DFT results

Ag<sub>2</sub>CuRu<sub>2</sub> (I4/mmm) was studied in DFT (PBEsol), where its lowest optical phonon at the zone centre (negative if imaginary) equals 85.77 cm⁻¹.

Na<sub>2</sub>CdGeTe<sub>2</sub>Se<sub>2</sub> (C2) was studied in PET-OMAD-S (machine-learned potential), where its lowest optical phonon at the zone centre (negative if imaginary) equals 53.68 cm⁻¹.

Ti<sub>3</sub>Au (P4/mmm) ((001)-plane biaxial strain: -1%) was studied in HSE06 hybrid DFT, where its lowest optical phonon at the zone centre (negative if imaginary) equals 105.0 cm⁻¹.

Within DFT (PBEsol), K<sub>2</sub>NaLiZn<sub>2</sub>S<sub>4</sub> (C222) is found to have a lowest optical phonon at the zone centre (negative if imaginary) of 65.28 cm⁻¹, a mean electronic relative permittivity of 4.593 and a long-wavelength refractive index (mean over directions) of 2.143.

TiTaS3Se (P3m1) (using the HfTaS3Se cell parameters) was studied in rVV10, where its lowest optical phonon at the zone centre (negative if imaginary) equals 23.35 cm⁻¹.

Within rVV10, FeTaCSe<sub>2</sub> (P3m1) is found to have a lowest optical phonon at the zone centre (negative if imaginary) of 97.60 cm⁻¹.

Pb<sub>2</sub>SnBr<sub>6</sub> (R-3m) (at 1 GPa) was studied in r2SCAN+rVV10, where its lowest optical phonon at the zone centre (negative if imaginary) equals 19.69 cm⁻¹.

La<sub>2</sub>IrPd (Amm2) was studied in PET-OMat-S (machine-learned potential), where its lowest optical phonon at the zone centre (negative if imaginary) equals 59.39 cm⁻¹.

W<sub>3</sub>S<sub>8</sub>O (Cmmm) (at 6 GPa) was studied in MACE-MPA-0 (machine-learned potential), where its lowest optical phonon at the zone centre (negative if imaginary) equals -415.9 cm⁻¹.

Ga<sub>2</sub>Al<sub>3</sub>N<sub>5</sub> (I4/mmm) (sheared by +1.2% between the [110] and [001] axes) was studied in r2SCAN meta-GGA, where its lowest optical phonon at the zone centre (negative if imaginary) equals 147.0 cm⁻¹, its mean lattice thermal conductivity at 300 K equals 24.59 W/(m K), its lattice thermal conductivity across the c axis at 300 K equals 26.99 W/(m K) and its mean lattice thermal conductivity at 300 K with a single isotope of each element equals 24.75 W/(m K).

Within BEEF-vdW, ScBrI<sub>2</sub> (C2/m) is found to have a lowest optical phonon at the zone centre (negative if imaginary) of -44.61 cm⁻¹.

ZrSi<sub>3</sub>C<sub>4</sub> (Amm2) was studied in r2SCAN meta-GGA, where its lowest optical phonon at the zone centre (negative if imaginary) equals 156.7 cm⁻¹.

Within PET-MAD-S 1.6 (machine-learned potential), NaLiAgBi (F-43m) (on the lattice of NaLiAgSb) is found to have a lowest optical phonon at the zone centre (negative if imaginary) of 93.38 cm⁻¹.

Within r2SCAN meta-GGA, BaSi<sub>6</sub>N<sub>8</sub>O (Imm2) (at 6 GPa) is found to have a lowest optical phonon at the zone centre (negative if imaginary) of 79.25 cm⁻¹, a mean electronic relative permittivity of 3.973 and a long-wavelength refractive index (mean over directions) of 1.993.

Within PET-OMAD-S+D3(BJ) (machine-learned potential), copper(I) cyanide (P6mm) (in the unit cell of AuCN) (remark: doubtful: it relaxed to a cell whose proportions differ from the given one's by over 8%) is found to have a lowest optical phonon at the zone centre (negative if imaginary) of 211.4 cm⁻¹.

Within HSE06 hybrid DFT, HfZrV<sub>2</sub>Si<sub>2</sub> (I4mm) is found to have a lowest optical phonon at the zone centre (negative if imaginary) of 133.4 cm⁻¹.

Within PET-MAD-S 1.6 (machine-learned potential), AgCu<sub>2</sub>SbSe<sub>4</sub> (I-42m) is found to have a lowest optical phonon at the zone centre (negative if imaginary) of 31.87 cm⁻¹, a mean lattice thermal conductivity at 300 K of 1.245 W/(m K), a lattice thermal conductivity across the c axis at 300 K of 1.367 W/(m K), a lattice thermal conductivity along the c axis at 300 K of 1.000 W/(m K) and a mean lattice thermal conductivity at 300 K with a single isotope of each element of 1.248 W/(m K).

Within PET-OMAD-S (machine-learned potential), In<sub>4</sub>Ga<sub>3</sub>P<sub>3</sub>As<sub>4</sub> (R3m) is found to have a lowest optical phonon at the zone centre (negative if imaginary) of 27.65 cm⁻¹.

Within r2SCAN meta-GGA, SrCaPI (R3m) is found to have a lowest optical phonon at the zone centre (negative if imaginary) of 63.45 cm⁻¹, a mean lattice thermal conductivity at 300 K of 2.197 W/(m K), a lattice thermal conductivity across the c axis at 300 K of 2.633 W/(m K), a lattice thermal conductivity along the c axis at 300 K of 1.326 W/(m K) and a mean lattice thermal conductivity at 300 K with a single isotope of each element of 2.206 W/(m K).

Within DFT (PBEsol), Sn2Ge7Si3 (P3m1) (remark: doubtful: differences from other cells or methods may come from unequal k-meshes, smearings or other settings) is found to have a lowest optical phonon at the zone centre (negative if imaginary) of 35.70 cm⁻¹.

KMg4Sb3 (R-3m) (+3% biaxial strain in the (0001) plane, other dimensions held) was studied in DFT (PBEsol), where its lowest optical phonon at the zone centre (negative if imaginary) equals 45.87 cm⁻¹.

Within DFT (PBEsol), La<sub>4</sub>SnSe<sub>3</sub> (I4/mmm) is found to have a lowest optical phonon at the zone centre (negative if imaginary) of 65.43 cm⁻¹.

Within PET-MAD-S 1.6 (machine-learned potential), MgSc<sub>2</sub>Ge<sub>2</sub> (P4/mbm) is found to have a lowest optical phonon at the zone centre (negative if imaginary) of 128.8 cm⁻¹.

Within HSE12s, Heusler GdCu<sub>2</sub>In is found to have a lowest optical phonon at the zone centre (negative if imaginary) of 106.8 cm⁻¹.